Simulation summary

At the r2SCAN level, Ba5SrZn6 (Cmmm, No. 65) shows an energy above hull of 37 meV/atom, a cohesive energy of 1.89 eV/atom, a states at Fermi level of 0.68 per eV per atom, an unenhanced Sommerfeld coefficient of 19.2 mJ/(mol K²) and a density of 4.87 g/cm³.

At the r2SCAN level, NbV2Mo6 (P-1, No. 2) shows an energy above hull of 54 meV/atom, a cohesive energy of 5.58 eV/atom, a states at Fermi level of 0.54 per eV per atom, an unenhanced Sommerfeld coefficient of 11.34 mJ/(mol K²) and a density of 9.27 g/cm³.

At the r2SCAN level, Ru2Zn2P (P4/mbm) shows an energy above hull of 63 meV/atom, a cohesive energy of 4.10 eV/atom, a states at Fermi level of 0.32 per eV per atom, an unenhanced Sommerfeld coefficient of 3.80 mJ/(mol K²) and a density of 8.39 g/cm³.

According to r2SCAN, AlSn4 (P2/c) has an energy above hull of 199 meV/atom, a cohesive energy of 3.13 eV/atom, a states at Fermi level of 0.46 per eV per atom, an unenhanced Sommerfeld coefficient of 5.45 mJ/(mol K²), a density of 6.37 g/cm³ and a formation energy with spin-orbit coupling of 0.202 eV/atom.

At the r2SCAN level, V2MoSn (P4/mmm, No. 123) shows an energy above hull of 107 meV/atom, a cohesive energy of 4.60 eV/atom, a states at Fermi level of 0.59 per eV per atom, an unenhanced Sommerfeld coefficient of 5.52 mJ/(mol K²), a density of 8.34 g/cm³ and a formation energy with spin-orbit coupling of -0.037 eV/atom.

According to r2SCAN, PdGaAl2 (P21/m, No. 11) has an energy above hull of 123 meV/atom, a cohesive energy of 3.92 eV/atom, a states at Fermi level of 0.27 per eV per atom, an unenhanced Sommerfeld coefficient of 2.56 mJ/(mol K²) and a density of 5.99 g/cm³.

According to r2SCAN, Sc4GaTe (Pnma, No. 62) has an energy above hull of 16 meV/atom, a cohesive energy of 4.27 eV/atom, a states at Fermi level of 0.62 per eV per atom, an unenhanced Sommerfeld coefficient of 8.70 mJ/(mol K²), a density of 4.68 g/cm³ and a formation energy with spin-orbit coupling of -0.731 eV/atom.

At the r2SCAN level, SrLa14Y (P4/mmm) shows an energy above hull of 19 meV/atom, a cohesive energy of 3.79 eV/atom, a states at Fermi level of 1.16 per eV per atom, an unenhanced Sommerfeld coefficient of 44.0 mJ/(mol K²) and a density of 5.65 g/cm³.

According to r2SCAN+rVV10, Sb8Se9 (R-3m, No. 166) has an energy above hull of 21 meV/atom, a cohesive energy of 2.98 eV/atom, a states at Fermi level of 0.03 per eV per atom, an unenhanced Sommerfeld coefficient of 1.0 mJ/(mol K²), a density of 5.92 g/cm³ and a formation energy with spin-orbit coupling of -0.227 eV/atom.

According to r2SCAN, Sc4InSbO (Cmcm, No. 63) has an energy above hull of 73 meV/atom, a cohesive energy of 4.83 eV/atom, a states at Fermi level of 0.53 per eV per atom, an unenhanced Sommerfeld coefficient of 8.82 mJ/(mol K²), a density of 5.08 g/cm³ and a formation energy with spin-orbit coupling of -1.413 eV/atom.

At the r2SCAN+rVV10 level, Ba6SbTe2Br3 (C2/m, No. 12) shows an energy above hull of 10 meV/atom, a cohesive energy of 4.08 eV/atom, a states at Fermi level of 0.36 per eV per atom, an unenhanced Sommerfeld coefficient of 10.3 mJ/(mol K²), a density of 5.03 g/cm³ and a formation energy with spin-orbit coupling of -1.944 eV/atom.

At the r2SCAN level, FeCoAl (P3m1) shows an energy above hull of 81 meV/atom, a cohesive energy of 4.62 eV/atom, a states at Fermi level of 0.58 per eV per atom, an unenhanced Sommerfeld coefficient of 4.08 mJ/(mol K²) and a density of 6.75 g/cm³.